* Zr3Mo8SiO32 (space group C2): r²SCANh net magnetic moment μ 0.00 μB/atom
* BaCu2Al5 (space group Immm, orthorhombic): r²SCAN bulk modulus B0 76 GPa
* MnIr5, (010)-oriented film, about 11 Å thick, with Pt for the outermost Ir: LDA work function Φ 5.65 eV
* CaAg4P2 (space group Cmmm, orthorhombic): r²SCAN+D3(BJ) electronic DOS in a window of about ±0.4 eV centered on the Fermi energy 0.239 states/eV per atom
* CaYNi2In4 (space group Amm2, orthorhombic): r²SCAN DOS at the Fermi level 0.46 per eV per atom
* RhRu2O6 (space group P2_1/c, monoclinic): r²SCAN maximum local magnetic moment 0.69 Bohr magnetons, spontaneous magnetization 0.00 T, magnitude of the spin polarization at the Fermi level 0.00 %, ferromagnetic stabilization energy relative to the lowest competing magnetic order -35 meV per magnetic atom
* Cs3SrCd2Br9 (space group P-3m1, trigonal): r²SCAN+rVV10 E_form -1.74 eV atom⁻¹
* P63/mmc Ti2AlN(0001) on R-3m B6O(10-11): r²SCAN+rVV10 shortest interfacial contact distance 2.28 Å, interface dipole barrier 0.70 eV
* Li2ClF (space group P4/nmm, tetragonal): r²SCAN shifted to the HSE06 gap absorption threshold for vertical transitions at α = 1 μm⁻¹ 8.08 eV, calculated energy difference ΔE (absorption onset minus band gap) 0.09 eV, absorption threshold for vertical transitions at α = 10 μm⁻¹ 8.41 eV, α_dir(589 nm) 0.00 per μm, theoretical maximum power conversion efficiency of a 0.5 μm thick solar cell from direct absorption 0.0 %
* Sr2NF (space group Fd-3m), N vacancy: DD-RSH-CAM (+3/+2) defect level above the top of the valence band 0.43 eV, (+3/+2) defect level below the bottom of the conduction band 2.86 eV
* C14H18Cl2HgN2 (space group P-4b2, tetragonal): r²SCAN+rVV10 electric field gradient Vzz at N -5.30 ×10²¹ V/m², N quadrupolar coupling magnitude 2.62 MHz, highest NQR transition frequency for N 2.10 MHz, electric field gradient Vzz at Cl -5.90 ×10²¹ V/m², asymmetry parameter η of the Cl EFG tensor 0.01
* beta-TeO2 (106) surface: r²SCAN+rVV10 E_surf 0.34 J/m2
* NdIrGe (space group Pnma, orthorhombic): r²SCAN plasma energy ħω_p along a 3.6 eV, ωp (E ∥ b) 4.2 eV, c-axis plasma frequency 3.2 eV
* AgAl5 (10-10) surface (space group P-3m1, trigonal), 12.4 Å film: PBEsol E_surf 1.05 J/m2
* elpasolite Cs2NaLaBr6 (space group Fm-3m): r²SCAN+rVV10 E_form -2.11 eV atom⁻¹
* Ag3TaTe4 (space group P-43m, cubic): HSE06+SOC thermoelectric power of the undoped crystal at 900 K 517 uV/K
* BaNi2Si (space group Pmmn, orthorhombic): r²SCAN Ni quadrupolar coupling magnitude 22.6 MHz, highest NQR transition frequency for Ni 11.4 MHz, electric field gradient Vzz at Si 3.60 ×10²¹ V/m², asymmetry parameter η of the Si EFG tensor 0.25
* CsKSnF6 (space group P312, trigonal): r²SCAN K quadrupolar coupling magnitude 3.51 MHz, highest NQR transition frequency for K 1.75 MHz, electric field gradient Vzz at Sn 1.79 ×10²¹ V/m², asymmetry parameter η of the Sn EFG tensor 0.00, electric field gradient Vzz at F 10.8 ×10²¹ V/m², asymmetry parameter η of the F EFG tensor 0.05
* MgPd5Cu2 (space group I4/mmm, tetragonal): r²SCAN elastic constant C33 178.8 GPa, elastic constant C44 82.04 GPa, ν (Hill average) 0.363, longitudinal wave speed cL in a polycrystal 4.686 km s⁻¹, isotropic aggregate VS 2.172 km s⁻¹, Debye temperature (elastic) 300.6 K
* TlLuTe2 (space group R-3m), interstitial Te, in the growth that favours it most: r²SCAN+rVV10 with HSE06 band edges E_form at the VBM (q = +1) 2.40 eV, E_form at the VBM (q = 0) 1.83 eV, E_form at the VBM (q = -1) 2.42 eV, E_form at the VBM (q = -2) 3.09 eV
* AgN2HO6 (space group C2/c, monoclinic): r²SCAN+rVV10 E_form -0.39 eV atom⁻¹
* NiMnNp2S5 (space group Cmc2_1, orthorhombic): r²SCAN nearest-neighbour Ni–S distance 2.22 Å, nearest-neighbour Mn–S distance 2.52 Å, nearest-neighbour Np–S distance 2.83 Å
* SrB3C3 (space group Pm-3n): r²SCAN rigidity modulus 169 GPa, elastic modulus 407 GPa
* CaZrSb (space group P4/nmm, tetragonal): OFR2 V/N 26.1 Å³ per atom